DFT results

Formula, Symmetry, Theory, C_abs/V of a small sphere in water (400–700 nm) [μm²/μm³], C_abs/V of a small sphere in water (700–1350 nm) [μm²/μm³]
Nb8Au, I4/mmm, DFT-r2SCAN, 13, 3.0
Sr3Sc2HfAs6, C2/m, r²SCAN+rVV10, 19, 9.9
ScPdPtGa, F-43m, DFT-r2SCAN, 25, 5.7
Ca3YPt8, R3m, DFT-r2SCAN, 17, 5.4
Sc3BSb, Pm-3m, DFT-r2SCAN, 12, 4.9
Ca3AuAl3Sn2, P-62m, DFT-r2SCAN, 14, 3.1
Pt7In3, C2/m, DFT-r2SCAN, 15, 4.0
CaScPt2Al, I-4m2, DFT-r2SCAN, 21, 8.0
Mn6FeIr, P4/mmm, DFT-r2SCAN, 11, 3.2
HfAlB4, P6/mmm, DFT-r2SCAN, 15, 8.0
GdPtP, P-6m2, DFT-r2SCAN, 15, 5.6
CaPt2Zn, R-3m, DFT-r2SCAN, 17, 5.3
Y5Si2As2, Cmce, DFT-r2SCAN, 14, 6.7
HfNbAs2Te2, Imm2, DFT-r2SCAN, 8.8, 5.7
DyVB4, Pbam, DFT-r2SCAN, 14, 5.0
Sc3AlO, Cmmm, DFT-r2SCAN, 16, 5.5
YPtZn3, P21/m, DFT-r2SCAN, 19, 4.1
Ca3TiNb3N8, R-3m, DFT-r2SCAN, 8.5, 5.6
Mg3Ru2PtSn3, P-62m, DFT-r2SCAN, 15, 6.7
Nb2Pd9Zn, P4/mmm, DFT-r2SCAN, 8.6, 2.3
LaMgSi, I4/mmm, DFT-r2SCAN, 13, 5.9
UNb2O7, Cmcm, r²SCAN+U, 2.0, 1.8
Cu7Ag2, I4/mmm, DFT-r2SCAN, 29, 1.1
PdCu5Si2, Immm, DFT-r2SCAN, 19, 4.8